Simulation summary

Crystal  Symmetry  Method  Linear absorption coefficient at a wavelength of 1310 nm [per μm]
Sr$_{2}$HgAs$_{2}$  Cmc2$_{1}$  r2SCAN+rVV10 with independent particles and HSE06's gap  1.47